Calculated properties

crystal & space group & case & functional & computed band gap with spin-orbit coupling, negative for an overlap [eV] \\
\hline
HgUO$_4$ & R$\bar{3}$m & temperature: 600, doping: 20 & r2SCAN's bands with HSE06's correction to the gap (with spin-orbit coupling) & 2.96 \\